Computed values

Crystal & Symmetry & Theory & Result \\
\hline
Pd$_{7}$In & I4/mmm & r2SCAN & unit cell volume (Z = 2) 246.7 Å³; volume per atom 15.42 Å³ \\
Ba$_{2}$NiAg$_{3}$Si$_{2}$ & P3m1 & PET-OMat-S (machine-learned potential) & unit cell volume (Z = 1) 195.2 Å³ \\